Simulation summary

Q: What does HSE06 with independent particles, at long wavelengths give for pyrochlore lutetium titanate (wavelength: 193)?
A: The independent-particle refractive index n(λ → ∞) from the HSE06 band structure is 2.14 and the long-wavelength birefringence in the independent-particle approximation with HSE06 bands is 0.000.